Calculated properties

SrAuPtSi2 [I-4m2] / HSE06 hybrid DFT / volume 19.1 Å³/atom